Computed values

At the HSE06 level, a silver vacancy (V_{Ag}) in Ga2CuAgTe2Se2 [C2] shows a transition level above valence band (0/-1) of 0.04 eV and a transition level below conduction band (0/-1) of 1.15 eV.

According to HSE06, the (001) surface of CsMgCl3·6H2O [C2/c] (ending in half a plane of CsCl2 over H, from the bulk band edges) has a surface electron affinity of 1.14 eV.

According to r²SCAN, TlPdTb [P-62m] has a resistivity rise at 300 K of 0.34 % per K, a resistivity at 77 K of 12 μΩ cm, a resistivity of 8nm wire along best of three axes at 300 K of 35 μΩ cm, a current weighted mean free path at 300 K of 4.7 nm, a Drude lifetime at 300 K of 7.2 fs and an electronic thermal conductivity by Wiedemann Franz at 300 K of 14 W/(m K).

According to r2SCAN+U, FeLi6O4 [P4_2/nmc] has a Curie Weiss temperature of -1.5 K.

At the r²SCAN level, Zn2LaGe2 [P4/nmm] (remark: metallic, and in good metals electrons carry most of the heat) shows a bulk over shear modulus of 2.23, a longitudinal sound speed of 4.26 km/s, a transverse sound speed of 2.26 km/s, a mean sound speed of 2.52 km/s, a Debye temperature of 277 K and a minimum lattice thermal conductivity of 0.66 W/(m K).

At the r²SCAN level, PtNa2Se2 [Cmc2_1] (300 K) shows a median free path (heat carriers) of 11 nm, a median speed (heat carriers) of 2.1 km/s and a median lifetime (heat carriers) of 4.6 ps.

At the r2SCAN+rVV10 level, a random alloy of CuAlS0.208Te1.792 [I-42d] shows a volume of 26.0 Å³/atom.

At the r²SCAN level, Pt3HfMg2 [P-3m1] shows a states at the Fermi level per eV per atom of its element (Hf 5d) of 0.79 and a states at the Fermi level per eV per atom of its element (Pt 5d) of 0.27.

According to rev-vdW-DF2+U, Ca2FeO3 [Immm] (remark: not the ground state) has a net magnetic moment of 0.00 μB/atom.

At the r²SCAN level, SrMgPt [P-62m] shows an elastic constant (C11) of 81.6 GPa, an elastic constant (C12) of 37.6 GPa, an elastic constant (C13) of 48.7 GPa, an elastic constant (C33) of 91.8 GPa and an elastic constant (C44) of 39.7 GPa.

According to r²SCAN, antifluorite diberyllium carbide has a rms displacement along one axis at 0 K (Be) of 0.058 Å and a rms displacement along one axis at 0 K (C) of 0.048 Å.

At the r²SCAN level, KAgHfSeS2 [P21/m] shows a nearest neighbours (Ag–S) of 2.49 Å, a nearest neighbours (Hf–S) of 2.59 Å, a nearest neighbours (Hf–Se) of 2.64 Å and a nearest neighbours (K–S) of 3.20 Å.

According to r²SCAN, Ta4Si [P2/c] has a density of 14.55 g/cm³, an energy above competing phases of 56 meV/atom, a cohesive energy of 7.63 eV/atom and a states at Fermi level of 0.63 per eV per atom.

At the r²SCAN level, PdCuAl3 [P3m1] (remark: metallic, and in good metals electrons carry most of the heat) shows a bulk over shear modulus of 1.65, a longitudinal sound speed of 6.52 km/s, a transverse sound speed of 3.77 km/s, a mean sound speed of 4.18 km/s, a Debye temperature of 502 K and a minimum lattice thermal conductivity of 1.3 W/(m K).

According to r2SCAN + spin-orbit coupling, VNbCrO6 [P4_2nm] has a spin magnetisation of 0.49 T.

According to r²SCAN, the (110) surface of ScS2H [I4_1md] has a surface energy of 0.42 J/m2.